crystal  system  functional  AMSET input high-frequency relative permittivity
2H-TaLiSe2  temperature: 300, bands: hse06, carriers: holes, doping: 19  perturbation theory (r2SCAN)  11.7